{"compound": "C6H12MgO14P2", "space_group": "P-1", "system": "negative charge carriers (e⁻)", "method": "HSE06+SOC", "Seebeck coefficient at 300 K (doping 1e+18 per cm³) [μV/K]": -675, "Seebeck coefficient at 300 K (doping 1e+19 per cm³) [μV/K]": -476, "Seebeck coefficient at 300 K (doping 1e+20 per cm³) [μV/K]": -277, "Seebeck coefficient at 300 K (doping 1e+21 per cm³) [μV/K]": -80}
{"compound": "ScFe5Ga7", "space_group": "Imm2", "method": "r²SCAN", "states at the Fermi level [per eV per atom]": 0.41}
{"compound": "Mg2VO3", "space_group": "Immm", "method": "r2SCAN+U", "electron density of states mass [m_e]": 0.39, "effective density of conduction states at 300 K [per cm³]": 6e+18, "distance to the next conduction band of its spin [eV]": 1.05, "hole mass [m_e]": 7.3, "hole density of states mass [m_e]": 9.8, "effective density of valence states at 300 K [per cm³]": 7.8e+20}
{"compound": "Rh2Pt8Ag", "space_group": "C2/m", "method": "r²SCAN", "mean Bader charge (Rh) [e]": 0.28, "mean Bader charge (Pt) [e]": -0.11, "mean Bader charge (Ag) [e]": 0.31}
{"compound": "calcite-type ZnCO3", "system": "fluorine replacing oxygen (FO)", "method": "DD-RSH-CAM", "transition level above valence band (+1/0) [eV]": 5.71, "transition level below conduction band (+1/0) [eV]": 2.49, "transition level above valence band (0/-1) [eV]": 5.90, "transition level below conduction band (0/-1) [eV]": 2.30}
{"compound": "Mg2AgAl", "space_group": "Cmcm", "method": "r²SCAN", "theoretical band gap [eV]": 0.00}
{"compound": "PtCuGa", "space_group": "P3m1", "method": "r²SCAN", "nearest neighbours (Cu–Ga) [Å]": 2.49, "nearest neighbours (Pt–Ga) [Å]": 2.54}
{"compound": "RbBiTe2", "space_group": "R-3m", "method": "r2SCAN+rVV10", "volume [Å³ per atom]": 38.2}
{"compound": "Ca3Ni8Cu", "space_group": "R-3m", "method": "r²SCAN", "plasma frequency [eV]": 3.18, "rms Fermi velocity [×10⁵ m/s]": 2.89, "resistivity times mean free path [×10⁻¹⁶ Ω m²]": 15.9, "lowest plasma frequency [eV]": 2.57, "highest plasma frequency [eV]": 3.45, "resistivity times mean free path along best axis [×10⁻¹⁶ Ω m²]": 14.1}
{"compound": "Sr3Ga3SbSi2O14", "space_group": "P321", "system": "fluorine replacing oxygen (FO), site 2d at 1/3 2/3 0.78, in the growth that favours it most", "method": "r2SCAN with HSE06 band edges", "formation energy with Fermi level at valence band top (charge +1) [eV]": -2.51, "formation energy with Fermi level at valence band top (charge -1) [eV]": 7.26}
{"compound": "L21 TiFe2Al", "method": "RPA@PBEsol", "remark": "doubtful: it includes the strain energy of another functional's geometry", "formation energy [eV per atom]": -0.37}
{"compound": "YZnSn", "space_group": "P63/mmc", "method": "PBEsol+SOC", "electron phonon coupling lambda": 0.13, "three lowest branches share of lambda [%]": 10, "superconducting temperature [K]": 0.00, "superconducting temperature anisotropic [K]": 0.00, "Sommerfeld coefficient with phonon enhancement [mJ/(K² mol of formula units)]": 1.4, "states of both spins at Fermi level [per eV per atom]": 0.17}
{"compound": "NaCaVO4", "space_group": "Cmcm", "method": "r2SCAN shifted to the HSE06 gap", "onset of direct absorption at 1 per μm [eV]": 5.34, "theoretical onset above band gap [eV]": 0.02, "onset of direct absorption at 10 per μm [eV]": 5.66, "direct absorption at 589 nm [per μm]": 0.00, "efficiency of an ideal solar cell 0.5 μm thick by direct absorption [%]": 0.0}
{"compound": "YGa2BO6", "space_group": "C2/c", "system": "negative charge carriers (e⁻)", "method": "r2SCAN+SOC", "Seebeck coefficient at 300 K (doping 1e+18 per cm³) [μV/K]": -396, "Seebeck coefficient at 300 K (doping 1e+19 per cm³) [μV/K]": -206, "Seebeck coefficient at 300 K (doping 1e+20 per cm³) [μV/K]": -65}
{"compound": "La2MgZnTe5", "space_group": "Cmc21", "system": "interstitial H", "method": "HSE", "transition level above valence band (+1/-1) [eV]": 0.69, "transition level below conduction band (+1/-1) [eV]": 0.68}
{"compound": "Ta3V7FeAl", "space_group": "P3m1", "method": "GGA-PBEsol", "density of states within about 0.4 eV of the Fermi level [states/eV per atom]": 0.993}